Calculated properties

Q: What does phonons alone in r2SCAN, at 300 K give for tetragonal LaYIn6 (space group P4/mmm)?
A: The r2SCAN electron mean free path at room temperature, including any spin-orbit correction is 8.1 nm and the intrinsic (phonon-limited) resistivity ρe-ph at room temperature (r²SCAN plus SOC correction, if any) is 17.00 micro-ohm cm.

Q: What does phonons alone in r2SCAN, at 300 K give for orthorhombic ScZr2N3 (space group Immm)?
A: The r2SCAN electron mean free path at room temperature, including any spin-orbit correction is 7.8 nm and the phonon contribution to the electrical resistivity at room temperature is 13.02 micro-ohm cm.